First-principles data

formula; space group; theory; result
HfZrTi₂O₈; Pm, monoclinic; PET-OMAD-S (machine-learned potential); "unit cell volume 221.5 Å³; number of formula units Z 1"
Ba₃(BO₃)As; P6₃/mmc, hexagonal; r2SCAN meta-GGA; unit cell volume (16 atoms) 369.1 Å³
Li2CdW2O8; P-1; r2SCAN meta-GGA; unit cell volume (Z = 1) 147.0 Å³
LaTeCl; P6₃mc, hexagonal; PET-OMAD-S+D3(BJ) (machine-learned potential); unit cell volume (6 atoms) 187.4 Å³
PbAs2S2Te2; R-3m; DFT-LDA; "unit cell volume (hexagonal axes, Z = 3) 522.0 Å³; volume per atom 24.86 Å³"
ZrNb3Al2C2; P3m1; MACE-MPA-0 (machine-learned potential); unit cell volume (8 atoms) 122.9 Å³
C14 Be₂Fe; -; PET-OMat-S (machine-learned potential); "unit cell volume (12 atoms) 102.3 Å³; volume per atom 8.528 Å³"
Mn₂Au₂Te; Cmcm, orthorhombic; r2SCAN+rVV10; unit cell volume (20 atoms) 423.8 Å³